crystal	space group	system	method	remark	result
As2 Hf1 Si2 Zr1	P4mm	-	PET-OMAD-S (machine-learned potential)	-	bulk modulus K 124 GPa
HfCu2Ga3	Cmmm	-	r2SCAN	-	formation energy -0.2 eV per atom
Au2O3	Fdd2	S on O's site, site 16b at 0.02 0.33 0.13, in equilibrium with the phases into which the crystal would decompose	r²SCAN with HSE06 band edges	-	defect formation energy E^f for a mid-gap Fermi level 5.06 eV
Pmc21 ScAlN2(110) on Pm-3m FeCo(110)	-	-	r²SCAN+rVV10	this method missed its lab check	film electronic permittivity (out-of-plane) 5.37
O6 Pb1 Sr2 Zr1	P2$_{1}$/c	T/K = 600	r2SCAN	-	intragrain lattice thermal conductivity along a for a grain size of 100 nm 1.9 W/m·K; intragranular κ$_{lat}$ along the b axis (grain size 100 nm) 1.8 W/m·K; intragranular κ$_{lat}$ along the c axis (grain size 100 nm) 1.9 W/m·K
Ag1 Cl6 K2 Yb1	R$\bar{3}$m	-	r²SCAN+rVV10	-	convex hull distance ΔE$_{hull}$ 53 meV atom⁻¹; cohesive energy 3.53 eV per atom; volumetric mass density 3.35 g/cm^3; formation energy with SOC -2.026 eV per atom
Ca3 Cu2 Si3	Cmcm	-	r2SCAN	-	mean imaginary dielectric constant ε₂ due to interband transitions at wavelengths of 800 to 2500 nm 17
Mn2 O14 Pr3 Sb3	R$\bar{3}$m	-	r²SCAN+U	-	bulk modulus K 167 GPa
Be4 Se1 Te3	P$\bar{4}$m2	Li on the Be site, 2g site at (0, 0.5, 0.61)	r²SCAN with HSE06 band edges	-	charge-state transition level (0/−1) referenced to the VBM 0.10 eV; charge-state transition level (0/−1) under the CBM 2.53 eV
KCoSe2	C2/c	-	PBEsol	not the ground state	average nearest-neighbor distance at the 4-coordinate Co site 2.261 Å
Y3AgIn3Ge2	P-62m	-	r2SCAN	-	average Bader volume per Y atom 17.2 Å^3; average Bader volume per Ag atom 22.3 Å^3; average Bader volume per In atom 24.7 Å^3; average Bader volume per Ge atom 28.7 Å^3
Fe2Nb2O7	C2/m	-	r²SCAN+U	-	convex hull distance ΔE$_{hull}$ 62 meV atom⁻¹; volumetric mass density 4.47 g/cm^3
Ag1 Ga1 Ge1 S3 Se1	P1	-	PET-OMat-S+D3(BJ) (machine-learned potential)	-	lowest zone-center optical phonon frequency (negative if imaginary) 51.44 cm^-1
As2 Bi1 Pd8	P$\bar{1}$	-	r2SCAN	-	Pd 4d PDOS at E$_{F}$ (states/eV/Pd atom) 0.23; Bi 6s PDOS at E$_{F}$ (states/eV/Bi atom) 0.064; Bi 6p PDOS at E$_{F}$ (states/eV/Bi atom) 0.39; As 4s PDOS at E$_{F}$ (states/eV/As atom) 0.055; As 4p PDOS at E$_{F}$ (states/eV/As atom) 0.31
LiAl(IO3)4	P-1	-	r²SCAN+rVV10	-	formation energy -1.0 eV per atom
Sc3Al4	Immm	-	r2SCAN	-	plasma frequency 3.68 eV; root-mean-square Fermi velocity 4.43 ×10⁵ m/s; product of resistivity and mean free path 17.6 ×10⁻¹⁶ Ω m²; lowest free-carrier plasma energy 2.58 eV; plasma frequency along the direction where it is highest 5.00 eV; product of bulk resistivity and mean free path (ρ$_{0λ}$) along the optimal axis 10.2 ×10⁻¹⁶ Ω m²